AlGa₅Se₃S₃, neutral Se_Ga (next to 1 Al, 2 S and 1 Se) in a sheet, simulation box of 36 atoms / DFT (LDA) (remark: doubtful) / conduction band minimum below the vacuum level: 5.58 eV
(110)-oriented 3C-aluminium nitride surface, 4.7-Å-thick slab / DFT (LDA) / conduction band minimum below the vacuum level: 3.61 eV [lab value: AlN (phase not stated): surface electron affinity 1.9 eV (clean surface, approximate)]
MgCdZn2Te4 (space group Cm), (010) surface, 8.8 Å film / PBE0@PBE / conduction band minimum below the vacuum level: 2.90 eV
CsCaBr3 (space group P63/mmc), (10-10) surface, 13.4 Å film / DFT (r2SCAN) / conduction band minimum below the vacuum level: 1.46 eV
BiTeI, sheet / BLYP (remark: doubtful) / conduction band minimum below the vacuum level: 4.40 eV
(100)-oriented Hg₂ZnSeTe₂ surface (space group #119), 4.5-Å-thick slab / DFT (PBE) / conduction band minimum below the vacuum level: 4.05 eV
LaZnSbO, thin (100)-oriented layer, ~8 Å thick, indexed on the ordered crystal's axes, outermost Sb replaced by Bi / DFT (PBEsol) / conduction band minimum below the vacuum level: 2.60 eV
As₄S₃Se₃, 2D slab / DFT (r2SCAN) (remark: doubtful) / conduction band minimum below the vacuum level: 4.41 eV